First-principles data

Ca2Fe2TaN5 (space group Pnnm) | r2SCAN | density: 5.74 g/cm³ | energy above competing phases: 101 meV/atom | cohesive energy: 5.39 eV/atom